Calculated properties

- intermetallic Lu2CuAl3 in Cm: MACE-MPA-0 (machine-learned potential) unit cell volume (12 atoms) 232.4 Å³
- Ag3AuS2 (silver gold sulfide) in R32: MACE-MPA-0 (machine-learned potential) unit cell volume (hexagonal axes, 18 atoms) 450.5 Å³, volume per atom 25.03 Å³